Calculated properties

According to PBEsol, tetragonal Ta4VFe3 (space group No. 139) (remark: another spin order may be lower) has a total spin moment per formula unit of 1.32 μB.
At the r2SCAN+rVV10 level, orthorhombic La3PtSn (space group No. 62) shows a total spin moment per formula unit of 0.00 μB.
At the r2SCAN level, trigonal Y2H3Te (space group No. 164) shows a total spin moment per formula unit of 0.00 μB.
At the r2SCAN level, orthorhombic BaFe2N3 (space group No. 36) (remark: the magnetic order is undecided) shows a total spin moment per formula unit of 0.99 μB.
At the PBEsol level, monoclinic Cr3WTi2C6 (space group No. 12) (remark: another spin order may be lower) shows a total spin moment per formula unit of 2.13 μB.
According to r2SCAN, cubic V6RhSi (space group No. 200) has a total spin moment per formula unit of 0.00 μB.
At the r2SCAN+rVV10 level, monoclinic CsTiSe2 (space group No. 15) shows a total spin moment per formula unit of 0.00 μB.
According to r2SCAN, tetragonal EuOBr (space group No. 129) has a total spin moment per formula unit of 6.0 μB.
According to r2SCAN, tetragonal LaTiZnGe2 (space group No. 119) (remark: another spin order may be lower) has a total spin moment per formula unit of 0.77 μB.
According to r2SCAN+rVV10, rhombohedral PbNb2S4 (space group No. 166) has a total spin moment per formula unit of 0.00 μB.
At the r2SCAN+rVV10 level, orthorhombic RuRhSb2 (space group No. 31) shows a total spin moment per formula unit of 0.00 μB.
According to r2SCAN, tetragonal YAuF6 (space group No. 130) has a total spin moment per formula unit of 0.00 μB.
According to HSE06, orthorhombic Pt2FePd (space group No. 44) (remark: another spin order may be lower) has a total spin moment per formula unit of 4.47 μB.
According to OFR2, cubic MnNi7 (space group No. 225) has a total spin moment per formula unit of 7.96 μB.
At the PBEsol level, tetragonal SrCaCo8Sn4 (space group No. 97) (remark: another spin order may be lower) shows a total spin moment per formula unit of 9.11 μB.
At the r2SCAN level, orthorhombic Mn2Pd3Pb (space group No. 47) shows a total spin moment per formula unit of 0.00 μB.
According to mBEEF, rhombohedral Mn2HgC (space group No. 166) (remark: another spin order may be lower) has a total spin moment per formula unit of 5.42 μB.
According to r2SCAN+rVV10, rhombohedral Ge4Te3S (space group No. 166) has a total spin moment per formula unit of 0.00 μB.
At the r2SCAN+U level, monoclinic Na2NiPdO4 (space group No. 10) shows a total spin moment per formula unit of 0.00 μB.
At the r2SCAN level, PtSbS (space group P213) shows a total spin moment per formula unit of 0.00 μB.
According to HSE06, monoclinic Fe3GaO6 (space group No. 15) has a total spin moment per formula unit of 2.5 μB.
At the r2SCAN level, Cs6Cu12ScTi2Mo2ReTe8Se12S4 (space group Pm) shows a total spin moment per formula unit of 0.00 μB.
At the r2SCAN+rVV10 level, PuF5 (space group I4/m) shows a total spin moment per formula unit of 0.00 μB.
According to HSE06, tetragonal KFeO2 (space group No. 122) has a total spin moment per formula unit of 0.00 μB.